First-principles data

According to r²SCAN+U, Ba1 Fe2 O6 Sr2 (space group I4/mmm) has a formation energy of -2.50 eV/atom.

At the HSE06 hybrid DFT level, Fe1 Y8 (space group P-62m) (remark: doubtful: it includes the strain energy of another functional's geometry) shows a formation energy of 0.11 eV/atom.